Calculated properties

Crystal  Space group  Theory  Remark  Result  experimental value
Cu2IrO5  Pnna  DFT (r2SCAN)  -  largest atomic moment 0.42 μB; magnetisation 0.00 T; size of the spin polarisation at Fermi level 0.00 %  -
Fe2OCl4  C2/m  r²SCAN+U+rVV10  -  largest atomic moment 3.57 μB; magnetisation 0.00 T; lead of parallel spins over the best other order -201 meV per magnetic atom  -
Al1 Fe1 Ru2  #225  DFT (r2SCAN)  -  largest atomic moment 3.11 μB; magnetisation 0.00 T; size of the spin polarisation at Fermi level 0.00 %; lead of parallel spins over the best other order -52 meV per magnetic atom  -
Ni3Sc12N12H2  P21/m  DFT (r2SCAN)  -  largest atomic moment 0.66 μB; magnetisation 0.03 T; size of the spin polarisation at Fermi level 31 %  -
Co3 Pt1 Rh4  #166  DFT (r2SCAN)  -  largest atomic moment 2.23 μB; magnetisation 0.99 T; size of the spin polarisation at Fermi level 48 %; lead of parallel spins over the best other order 46.5 meV per magnetic atom  -
Sc7TaB24O48  P1  DFT (r2SCAN)  the magnetic order is undecided  largest atomic moment 0.80 μB; magnetisation 0.03 T; lead of parallel spins over the best other order 0.0 meV per magnetic atom  -
Fe2 O5 Sr2  #69  hybrid DFT (HSE06)  -  largest atomic moment 3.92 μB; magnetisation 0.00 T; lead of parallel spins over the best other order -170 meV per magnetic atom  Fe2 O5 Sr2 (Pnma): ordered moment = 4.5 μB (for Fe, 77 K)
CoZrRuO6  P-31c  r²SCAN+U  -  largest atomic moment 1.52 μB; magnetisation 0.00 T; lead of parallel spins over the best other order -31 meV per magnetic atom  -